When Rb2HfCl4Br2 (space group I4/m) is calculated with PET-OMAD-S (machine-learned potential), the volume of the unit cell is 549.5 Å³, the number of atoms in the cell is 18 and the volume per atom is 30.53 Å³.